| compound | space group | functional | remark | electron-phonon coupling constant λ | electrons' mean free path at 300 K [nm] |
|---|---|---|---|---|---|
| Nb6CN5 | Amm2 | DFT (r2SCAN) | - | 0.209 | 14.46 |
| ordered W₀.₅Mo₀.₅Ge₂ | C2/m | DFT (PBEsol) | - | 0.295 | 9.404 |
| Mo₂Si₆Zr | C222 | DFT (PBEsol) | doubtful | 0.264 | 7.301 |
| InTi₃ | Pmmn | DFT (r2SCAN) | - | 0.389 | 2.982 |